Simulation summary

Compound, Space group, System, Theory, Energy relative to the Pm order [meV/atom]
NaLa2TlSe3S, "C2/m, monoclinic", C2/m order with 50% unlike pairs, HSE06, 8.665